Calculations on Ti2AlN(0001) on a NdPt2(110) substrate with r2SCAN+rVV10 yield an ideal work of separation (W_sep) of 4.20 J m-2, a shortest distance across the interface of 2.39 Å and a work function difference (Ti2AlN minus NdPt2) of 1.24 eV. Calculations on TiO2(100) (P4_2/mnm) covered by TiH2(112) with r2SCAN+rVV10 with HSE06 band edges (remark: this method failed a lab check: a barrier's change between two metals on one substrate) yield an electron Schottky barrier of 0.48 eV and a hole Schottky barrier of 2.90 eV. With r2SCAN, we obtain for Ni3VS4 (P-43m, #215) a compression modulus of 53 GPa. With r2SCAN+rVV10, we obtain for a (1 0 0)-oriented surface of ordered CdSnSb0.5As1.5 (C2, #5) (half a plane of As termination above CdSn) a specific surface energy of 0.72 J m-2.